Calculated properties

trigonal Sr2MgZn6 (P-3m1) by r²SCAN → CIELAB lightness L* 89, redness (a*) 1, colour coordinate b* 5, chroma (C*ab) 5